Simulation summary

Crystal; Space group; Method; Result; measured
Bi6TiO8(PO4)2; C2; r²SCAN; "phonon frequency ω of the mode with the highest Raman intensity 108 cm^-1; area percentage of the strongest Raman peak 9; Raman efficiency (strongest line) 140 ×10⁻⁹ per cm per sr; sum of the scattering efficiencies of all Raman lines 1700 ×10⁻⁹ per cm per sr; average high-frequency dielectric constant ε_∞ 4.94"; -
ZnO (zinc oxide); P63mc, no. 186; r²SCAN; "phonon frequency ω of the mode with the highest Raman intensity 83 cm^-1; area percentage of the strongest Raman peak 36; Raman efficiency (strongest line) 7.7 ×10⁻⁹ per cm per sr; average high-frequency dielectric constant ε_∞ 4.48"; ZnO (wurtzite, P63mc): electronic permittivity 3.75
GeKNO; Pca21, no. 29; r²SCAN; "phonon frequency ω of the mode with the highest Raman intensity 248 cm^-1; area percentage of the strongest Raman peak 33; Raman efficiency (strongest line) 100 ×10⁻⁹ per cm per sr; sum of the scattering efficiencies of all Raman lines 310 ×10⁻⁹ per cm per sr; average high-frequency dielectric constant ε_∞ 3.36"; -
beta-zinc diphosphide; -; r²SCAN; "phonon frequency ω of the mode with the highest Raman intensity 434 cm^-1; area percentage of the strongest Raman peak 35; Raman efficiency (strongest line) 2000 ×10⁻⁹ per cm per sr; sum of the scattering efficiencies of all Raman lines 5700 ×10⁻⁹ per cm per sr; average high-frequency dielectric constant ε_∞ 9.06"; -
GeS2Sr; Pm, no. 6; r²SCAN; "phonon frequency ω of the mode with the highest Raman intensity 125 cm^-1; area percentage of the strongest Raman peak 35; Raman efficiency (strongest line) 7900 ×10⁻⁹ per cm per sr; sum of the scattering efficiencies of all Raman lines 22000 ×10⁻⁹ per cm per sr; average high-frequency dielectric constant ε_∞ 7.92"; -
Ge2La6S14Zn; P3, no. 143; r²SCAN; "phonon frequency ω of the mode with the highest Raman intensity 364 cm^-1; area percentage of the strongest Raman peak 37; Raman efficiency (strongest line) 1100 ×10⁻⁹ per cm per sr; sum of the scattering efficiencies of all Raman lines 2800 ×10⁻⁹ per cm per sr; average high-frequency dielectric constant ε_∞ 6.53"; -
MgN2Ti; Pnma, no. 62; r²SCAN; "phonon frequency ω of the mode with the highest Raman intensity 657 cm^-1; area percentage of the strongest Raman peak 43; Raman efficiency (strongest line) 2900 ×10⁻⁹ per cm per sr; sum of the scattering efficiencies of all Raman lines 6700 ×10⁻⁹ per cm per sr; average high-frequency dielectric constant ε_∞ 7.53"; -
CaAl4O7 (calcium dialuminate); Pmn21, no. 31; r²SCAN; "phonon frequency ω of the mode with the highest Raman intensity 230 cm^-1; area percentage of the strongest Raman peak 20; Raman efficiency (strongest line) 20 ×10⁻⁹ per cm per sr; sum of the scattering efficiencies of all Raman lines 100 ×10⁻⁹ per cm per sr; average high-frequency dielectric constant ε_∞ 2.62"; -